First-principles data

* Ge$_{8}$La$_{3}$Pd$_{3}$ (space group C2/m, no. 12): r²SCAN reflectivity at 450 nm 52 %, reflectivity at 550 nm 55 %, reflectivity at 633 nm 57 %, reflectivity at 650 nm 57 %
* Ga$_{2}$La$_{8}$Sn (space group C2/m, no. 12): r²SCAN reflectivity at 450 nm 62 %, reflectivity at 550 nm 62 %, reflectivity at 633 nm 63 %, reflectivity at 650 nm 63 %
* Hf$_{5}$Rh$_{4}$Ta (space group P4/mmm, no. 123): r²SCAN reflectivity at 450 nm 38 %, reflectivity at 550 nm 48 %, reflectivity at 633 nm 59 %, reflectivity at 650 nm 61 %
* BiNbPd (space group I4/mmm, no. 139): r²SCAN reflectivity at 450 nm 48 %, reflectivity at 550 nm 49 %, reflectivity at 633 nm 53 %, reflectivity at 650 nm 55 %